First-principles data

| crystal | symmetry | method | result |
|---|---|---|---|
| YB6 | Pm-3m | rVV10 | unit cell volume 68.95 Å³; number of formula units Z 1; volume per atom 9.850 Å³ |
| SiSeH2 | P4/mmm | GGA-PBEsol | unit cell volume 53.89 Å³; number of atoms in the cell 4; volume per atom 13.47 Å³ |
| KIO3 | Pna21 | r²SCAN | unit cell volume (20 atoms) 355.6 Å³ |
| MgGa2Hf2Se8 | P-3m1 | r2SCAN+rVV10 | unit cell volume 320.6 Å³; number of formula units Z 1 |
| Y4CuSeS2 | P2/m, #10 | TM | unit cell volume (8 atoms) 175.5 Å³ |
| CsNaAs2O6 | P1, #1 | r²SCAN | unit cell volume 187.7 Å³; number of formula units Z 1 |
| La2Sc2O5 | Imma, #74 | r²SCAN | unit cell volume (Z = 4) 523.8 Å³; volume per atom 14.55 Å³ |
| Sr2Mn2RhSb4 | P4mm | r²SCAN | unit cell volume 232.7 Å³; number of atoms in the cell 9 |
| GeSbTe2I | P321, #150 | r2SCAN+rVV10 | unit cell volume 2346 Å³; number of formula units Z 14; volume per atom 33.51 Å³ |
| Pb3Al3SbSi2O14 | P321, #150 | r2SCAN+rVV10 | unit cell volume (Z = 1) 296.5 Å³ |
| Sr2Pd | I4/mmm, #139 | AM05 | unit cell volume 202.0 Å³; number of atoms in the cell 6; volume per atom 33.67 Å³ |
| H3PO2 | P21, #4 | optB86b-vdW | unit cell volume (12 atoms) 117.6 Å³; volume per atom 9.800 Å³ |